DFT results

[r2SCAN] CaZnTi2O6 [C2/c]: Ca rms displacement from equilibrium along a, ⟨u_a²⟩^(1/2), at 298 K = 0.123 angstrom, rms displacement u_rms of Ca along [010] at T = 298 K = 0.086 angstrom, root-mean-square displacement of calcium along the c axis at 298 K = 0.079 angstrom, Zn rms displacement from equilibrium along a, ⟨u_a²⟩^(1/2), at 298 K = 0.103 angstrom, rms displacement u_rms of Zn along [010] at T = 298 K = 0.092 angstrom, root-mean-square displacement of zinc along the c axis at 298 K = 0.079 angstrom
[r2SCAN] Hf4ZnC2P [P-6m2]: DOS at the Fermi level = 0.44 per eV per atom
[r2SCAN+D3(BJ)-ATM] SrCu2SiS4 [I-42m]: hole effective mass (harmonic mean over directions) = 0.692 m0
[r2SCAN + spin-orbit coupling] Ba2CaS3 [P-3m1], conduction electrons: Seebeck coefficient α for a doping density of 1e+18/cm³ at 600 K = -594 μV K⁻¹, Seebeck coefficient α for a doping density of 1e+19/cm³ at 600 K = -396 μV K⁻¹, Seebeck coefficient α for a doping density of 1e+20/cm³ at 600 K = -206 μV K⁻¹, Seebeck coefficient α for a doping density of 1e+21/cm³ at 600 K = -62 μV K⁻¹
[r2SCAN with HSE06 band edges] Sr2GaTaO6 [I4/m], N_{O}, Wyck. 4e, frac. coords [0, 0, 0.25] (remark: further charges may be stable): zero-phonon line (ZPL) for electron capture at q = 0 = 3.86 eV, relaxation energy for electron capture in charge state 0 = 1.34 eV, ⟨ħω⟩ (e⁻ capture, initial q = 0) = 53 meV, lower limit on the Huang–Rhys factor for electron capture by a center of charge 0 = 25.1, peak photon energy emitted if electron capture by the 0 charge state is radiative = 2.52 eV
[r2SCAN] ordered ZnGa2.5Al2.5 [C2/m]: R at λ = 450 nm = 88 %, R at λ = 550 nm = 86 %, R at λ = 633 nm = 85 %, R at λ = 650 nm = 85 %
[MACE-MPA-0 (machine-learned potential)] YbAu3B2 [P6/mmm] (remark: doubtful: it relaxed to a cell whose proportions differ from the given one's by over 8%): C44 = 44.70 GPa, ν_VRH = 0.403, isotropic aggregate V_P = 3.327 km/s, aggregate shear-wave velocity V_S = 1.339 km/s, θ_D from the mean sound velocity = 178.9 K
[r2SCAN] anglesite (PbSO4), (2 1 0) facet, terminated by O over O and PbSO2: surface energy σ = 0.31 J/m²
[r2SCAN] trigonal HoH3: ratio of bulk modulus to shear modulus = 1.42, longitudinal wave speed c_L = 4.73 km/s, speed of sound (transverse waves) = 2.85 km/s, Debye-averaged speed of sound = 3.15 km/s, Debye temp. = 447 K, κ_min = 1.3 W/m-K
[r2SCAN+U] Ca3Mn2WO9 [P21/c]: ΔE vs. competing phases = 25 meV per atom, DOS(E_F) = 0.03 per eV per atom
[PBE+D3] Nd3Te4 [I-43d] (remark: 4f levels left out): calculated bandgap energy = 0.00 eV
[r2SCAN] KBaAu2H6 [C2/c]: modulus of the barium nuclear quadrupole coupling e²Qq/h = 17.5 MHz, highest ν_NQR(Ba) = 9.18 MHz
[r2SCAN] Co3Rh2 [C2/m]: R at λ = 450 nm = 64 %, R at λ = 550 nm = 67 %, R at λ = 633 nm = 66 %, R at λ = 650 nm = 66 %
[PET-OMat-S (machine-learned potential)] Cs2Sr2PAs [P4mm], neutral P-on-As antisite, 24-atom cell, from the pure elements: E_f = 0.21 eV
[r2SCAN+rVV10] InAlS3 [Cmc21]: bulk layer spacing d = 9.64 angstrom, d_min (interlayer, atom to atom) = 3.78 angstrom
[r2SCAN] Sr3RhGe3 [Cmcm]: ε″ (interband, 3 eV) = 10, ε″ (interband, 5 eV) = 6.4